MgZr6Al (P4/mmm) by EAM (force field) → mean atomic volume 22.4 Å3/atom